## AlIr4B3 [Pmmm, no. 47]
r²SCAN results
distance to the convex hull: 68 meV atom⁻¹
cohesion energy: 6.72 eV/atom
total density of states (TDOS) at E_F: 0.20 per eV per atom
bare Sommerfeld coefficient: 3.76 mJ/(mol K²)
D_calc: 15.02 g/cm³
ΔH_f (incl. SOC): -0.363 eV/atom

## BeMg3P2N6 [P1, no. 1]
PET-OMAD-S (machine-learned potential) results
mean linear expansion coefficient α at 300 K: 4.876 ppm/K
thermodynamic Grüneisen parameter γ_th at 300 K: 0.970
constant-pressure heat capacity (Cp) at 300 K: 185.4 J/(mol K)
entropy at 298.15 K: 137.6 J/(mol K)

## PdNi2In [P4/mmm], +2% biaxial strain in the (001) plane
PBEsol+DMFT results
Sommerfeld coefficient: 28.684 mJ/(mol K²)

## PdLa2Te [Cmcm, no. 63]
r²SCAN+rVV10 results
distance to the convex hull: 85 meV atom⁻¹
cohesion energy: 5.10 eV/atom
total density of states (TDOS) at E_F: 0.67 per eV per atom
bare Sommerfeld coefficient: 6.32 mJ/(mol K²)
D_calc: 7.16 g/cm³
ΔH_f (incl. SOC): -1.244 eV/atom

## Sn2FeSc8 [Immm, no. 71]
r²SCAN results
distance to the convex hull: 65 meV atom⁻¹
cohesion energy: 4.27 eV/atom
total density of states (TDOS) at E_F: 0.75 per eV per atom
bare Sommerfeld coefficient: 19.5 mJ/(mol K²)
D_calc: 4.49 g/cm³
ΔH_f (incl. SOC): -0.328 eV/atom

## LaPt3As [P4/nmm]
r²SCAN results
distance to the convex hull: 36 meV atom⁻¹
cohesion energy: 5.77 eV/atom
total density of states (TDOS) at E_F: 0.36 per eV per atom
bare Sommerfeld coefficient: 4.30 mJ/(mol K²)
D_calc: 13.72 g/cm³
ΔH_f (incl. SOC): -0.962 eV/atom

## ordered Ti2PtSi1.5Ge0.5 [Amm2, no. 38]
PBEsol+DMFT results
Sommerfeld coefficient: 9.715 mJ/(mol K²)

## CsCl-type CoSi [Pm-3m, no. 221]
PBEsol+DMFT results
Sommerfeld coefficient: 6.496 mJ/(mol K²)
expt.: CoSi (P213): Sommerfeld coefficient = 1.3 mJ/(mol K²)

## AgPd [P-6m2, no. 187]
PET-OMAD-S (machine-learned potential) results
entropy at 298.15 K: 75.44 J/(mol K)

## Ir3Se8 [R-3]
PBEsol results
mean linear expansion coefficient α at 300 K: 7.367 ppm/K
thermodynamic Grüneisen parameter γ_th at 300 K: 1.006
constant-pressure heat capacity (Cp) at 300 K: 262.8 J/(mol K)
entropy at 298.15 K: 367.0 J/(mol K)

## PdIrNb2 [P4/mmm, no. 123]
r²SCAN results
distance to the convex hull: 38 meV atom⁻¹
cohesion energy: 6.49 eV/atom
total density of states (TDOS) at E_F: 0.78 per eV per atom
bare Sommerfeld coefficient: 7.36 mJ/(mol K²)
D_calc: 12.57 g/cm³
ΔH_f (incl. SOC): -0.466 eV/atom

## NiCo4Zr5 [P4/mmm, no. 123]
PBEsol+DMFT at 600 K with a fixed double counting results
smaller of the magnetic-ion shares of the valence and conduction band edge states in DMFT, taken as 0 when no gap exists or a wide band sets it: 0.00 %
electronic heat capacity coefficient by DMFT: 40.2 mJ/(mol K²)

## CoV7 [Im-3m, no. 229]
PBEsol+DMFT results
Sommerfeld coefficient: 32.544 mJ/(mol K²)

## Al2NiPt [Fm-3m, no. 225]
PBEsol+DMFT results
Sommerfeld coefficient: 3.932 mJ/(mol K²)

## Nb4GaTe8 [F-43m]
PBEsol+DMFT results
Sommerfeld coefficient: 27.98 mJ/(mol K²)

## CuPt5P [P4/mmm, no. 123]
r²SCAN results
distance to the convex hull: 12 meV atom⁻¹
cohesion energy: 5.38 eV/atom
total density of states (TDOS) at E_F: 0.71 per eV per atom
bare Sommerfeld coefficient: 11.76 mJ/(mol K²)
D_calc: 17.11 g/cm³
ΔH_f (incl. SOC): -0.257 eV/atom

## NiMg4O5 [R-3m, no. 166]
harmonic phonons (r²SCAN+U, with PBEsol+U's Born charges) results
r2SCAN+U top-to-bottom frequency ratio of the first phonon gap (1 if gapless): 1
zero-point energy (r2SCAN+U): 71.8 meV atom⁻¹
vibrational entropy at 298 K (r2SCAN+U): 144 J/(mol K)
phonon heat capacity at 298 K in the harmonic approximation (r2SCAN+U): 187 J/(mol K)

## Sn2AuPd4Ca [R-3m, no. 166]
r²SCAN results
distance to the convex hull: 107 meV atom⁻¹
cohesion energy: 4.08 eV/atom
total density of states (TDOS) at E_F: 0.35 per eV per atom
bare Sommerfeld coefficient: 6.64 mJ/(mol K²)
D_calc: 10.39 g/cm³
ΔH_f (incl. SOC): -0.523 eV/atom

## Pa2NiLiS5 [Cmc21, no. 36]
r²SCAN results
distance to the convex hull: 42 meV atom⁻¹
cohesion energy: 5.33 eV/atom
total density of states (TDOS) at E_F: 0.47 per eV per atom
bare Sommerfeld coefficient: 9.99 mJ/(mol K²)
D_calc: 6.90 g/cm³
ΔH_f (incl. SOC): -1.589 eV/atom

## CuFe5 [Cmmm, no. 65]
r²SCAN results
distance to the convex hull: 77 meV atom⁻¹
cohesion energy: 4.46 eV/atom
total density of states (TDOS) at E_F: 0.83 per eV per atom
bare Sommerfeld coefficient: 11.70 mJ/(mol K²)
D_calc: 8.07 g/cm³

## Zn2CuHf [Cmcm, no. 63]
r²SCAN results
distance to the convex hull: 51 meV atom⁻¹
cohesion energy: 3.50 eV/atom
total density of states (TDOS) at E_F: 0.56 per eV per atom
bare Sommerfeld coefficient: 5.24 mJ/(mol K²)
D_calc: 10.11 g/cm³
ΔH_f (incl. SOC): -0.195 eV/atom

## tetragonal Fe2B [I4/mcm], double counting: fixed, bands: pbesol, kelvin: 600
PBEsol+DMFT at 600 K with a fixed double counting, paramagnetic results
band gap of the paramagnetic state from DMFT: 0.0 eV
DFT+DMFT mass enhancement factor: 2.52
electronic specific heat coefficient γ per formula unit from dynamical mean-field theory: 45.8 mJ/(mol K²)
max. long-lived local moment m_z (DMFT, PM phase): 1.09 μB
maximum DMFT instantaneous local moment √⟨m_z²⟩: 2.03 μB
expt.: Fe2B (I4/mcm): band gap = 0 eV (a metal, no gap), Sommerfeld coefficient = 10.641 mJ/(mol K²)

## MoInSbO6 [P42nm, no. 102]
r²SCAN results
C_V at 50 K: 19.8 J/(mol K)
C_V at 100 K: 63.9 J/(mol K)
C_V at 200 K: 131.4 J/(mol K)
C_V at 298 K: 169.2 J/(mol K)
C_V at 600 K: 207.0 J/(mol K)
C_V at 1000 K: 217.8 J/(mol K)

## Al4Mo [Cm, no. 8]
r²SCAN results
S_vib(50 K): 4.5 J/(mol K)
S_vib(100 K): 25.5 J/(mol K)
S_vib(200 K): 77.0 J/(mol K)
S_vib(298 K): 118.0 J/(mol K)
S_vib(600 K): 199.0 J/(mol K)
S_vib(1000 K): 261.5 J/(mol K)